Simulation summary

Task: estimate the HSE06 result for MgGa4As4Se in R3m.
Answer: calculated lowest direct bandgap 1.091 eV

Q: What does strained cells' stresses (r2SCAN) give for In3AlP4 in I-42m (temperature: 900, bands: hse06, carriers: electrons, doping: 19)?
A: The longitudinal (P-wave) modulus fed into AMSET is 124 GPa.

Q: What does r²SCAN give for Ba2MgPt3Ge4 in P-4m2?
A: The ħω_p is 4.29 eV, the Fermi-surface rms average of v_F is 5.56 ×10⁵ m/s, the ρ·λ is 15.7 ×10⁻¹⁶ Ω m², the lowest Drude plasma frequency is 3.42 eV, the largest intraband plasma frequency is 4.66 eV and the resistivity scaling figure of merit ρλ for the best axis is 13.3 ×10⁻¹⁶ Ω m².

Task: estimate the r²SCAN result for MgCdZn2Te4 in I-4.
Answer: low-frequency dielectric constant 10